DFT results

Within r2SCAN+rVV10, WSi4As2P4 in No. 187 (temperature: 300) is found to have a τ_4ph⁻¹/τ_tot⁻¹ for heat-carrying modes (r2SCAN-BTE, T = 300 K) of 10.3 % and a phonon mean free path at 50% cumulative lattice thermal conductivity at 300 K (BTE, r2SCAN) of 255.7 nm.